First-principles data

RuOsSi2 [Fm-3m] (temperature: 1600) was studied in PET-MAD, by classical dynamics, where its mean CLTE, 300 K to 1600 K (MD, universal potential) equals 11.8 ppm/K.